With MACE-MPA-0 (machine-learned potential), we obtain for monoclinic sodium trichlorostannate (NaSnCl3) (Cm, No. 8) a unit cell volume (Z = 2) of 313.1 Å³.
Calculations on tetragonal LuZrSb (I4/mmm, No. 139) with r2SCAN+rVV10 yield a unit cell volume of 288.7 Å³ and a number of formula units Z of 4.
With r2SCAN, we obtain for rutile (titanium(IV) oxide) a unit cell volume (6 atoms) of 62.70 Å³.
With MS1, we obtain for hexagonal Ca3Ag3As2Sb (P-62m, No. 189) a unit cell volume of 201.8 Å³ and a number of atoms in the cell of 9.
With PET-OMAD-S (machine-learned potential), we obtain for orthorhombic Sr3Ca3Au2ZnHg (Amm2, No. 38) a unit cell volume of 598.2 Å³ and a number of atoms in the cell of 20.
With r2SCAN, we obtain for K3NS2O6·H2O (P-1) a unit cell volume of 417.3 Å³ and a number of formula units Z of 2.
Calculations on CaCuSnS2 (P21/m) with r2SCAN yield a unit cell volume of 1698 Å³, a number of atoms in the cell of 80 and a volume per atom of 21.22 Å³.
With PBEsol, we obtain for orthorhombic TaZrWSi6 (Fmm2, No. 42) a unit cell volume of 525.7 Å³, a number of formula units Z of 4 and a volume per atom of 14.60 Å³.
With r2SCAN, we obtain for tetragonal MgLa2CoCu (P4/mmm, No. 123) a unit cell volume of 129.9 Å³ and a number of formula units Z of 1.
With PET-MAD-S 1.6 (machine-learned potential), we obtain for trigonal Cd6STe5 (P3m1, No. 156) a unit cell volume of 401.5 Å³ and a number of formula units Z of 1.
With PBE, we obtain for cubic WMn (Pm-3m, No. 221) (remark: doubtful) a unit cell volume (Z = 1) of 26.90 Å³.
With r2SCAN, we obtain for Fe2PdNi6 (C2/m) a unit cell volume of 204.5 Å³ and a number of formula units Z of 2.
Calculations on trigonal Zn4S2SeTe (P3m1, No. 156) with Stillinger-Weber (force field) yield a unit cell volume of 183.3 Å³, a number of atoms in the cell of 8 and a volume per atom of 22.91 Å³.
With PBE, we obtain for cubic TiTaRe2 (Fm-3m, No. 225) a unit cell volume of 253.2 Å³ and a number of atoms in the cell of 16.
With r2SCAN+rVV10, we obtain for triclinic Ra2Bi4O7I2 (P1, No. 1) a unit cell volume of 349.8 Å³ and a number of atoms in the cell of 15.
With r2SCAN+rVV10, we obtain for orthorhombic CsIOF4 (Pnma, No. 62) a unit cell volume (Z = 4) of 542.6 Å³.
With rVV10, we obtain for orthorhombic NbMoS4 (Amm2, No. 38) a unit cell volume (Z = 2) of 231.9 Å³ and a volume per atom of 19.32 Å³.
With r2SCAN, we obtain for FeCoSi (Imm2) a unit cell volume (24 atoms) of 256.3 Å³.
Calculations on tetragonal MgZn4TeO8 (P43212, No. 96) with HSE06 yield a unit cell volume (Z = 4) of 626.6 Å³ and a volume per atom of 11.19 Å³.
Calculations on tetragonal Li2PbSb2O7 (I4/mmm, No. 139) with MACE-MPA-0 (machine-learned potential) yield a unit cell volume (Z = 2) of 297.8 Å³.
With PET-OMAD-S (machine-learned potential), we obtain for MoRuN2 (P63/mmc) a unit cell volume (Z = 2) of 77.76 Å³.
With AM05, we obtain for tetragonal Pb2AgCuS2F2 (P-4m2, No. 115) a unit cell volume of 141.1 Å³, a number of atoms in the cell of 8 and a volume per atom of 17.64 Å³.
With r2SCAN, we obtain for cubic Rb2TlSbO3 (P213, No. 198) a unit cell volume of 665.6 Å³ and a number of atoms in the cell of 28.
Calculations on monoclinic CaRu2S5O (Cm, No. 8) with PBEsol yield a unit cell volume of 288.5 Å³ and a number of atoms in the cell of 18.
With r2SCAN+D3(BJ), we obtain for monoclinic MoSSe (Cm, No. 8) a unit cell volume of 345.5 Å³, a number of atoms in the cell of 18 and a volume per atom of 19.19 Å³.
With PBEsol, we obtain for hexagonal close-packed elemental ruthenium a unit cell volume (2 atoms) of 26.62 Å³ and a volume per atom of 13.31 Å³.
With r2SCAN, we obtain for orthorhombic SrCu3InS4 (Ama2, No. 40) a unit cell volume of 727.9 Å³ and a number of formula units Z of 4.
Calculations on monoclinic ruthenia (RuO2) (C2/m, No. 12) with r2SCAN yield a unit cell volume (18 atoms) of 200.7 Å³.
Calculations on PrNiSb (P63/mmc) with r2SCAN yield a unit cell volume (Z = 2) of 138.7 Å³ and a volume per atom of 23.11 Å³.
With PBE, we obtain for orthorhombic LiO4Cl (Cmcm, No. 63) (remark: doubtful) a unit cell volume (Z = 4) of 308.7 Å³.
With r2SCANh, we obtain for triclinic CuZn3InS5 (P1, No. 1) a unit cell volume of 404.8 Å³ and a number of atoms in the cell of 20.
Calculations on monoclinic Ba4AgAu3Sb4 (C2, No. 5) with PET-MAD-S 1.6 (machine-learned potential) yield a unit cell volume of 758.9 Å³, a number of atoms in the cell of 24 and a volume per atom of 31.62 Å³.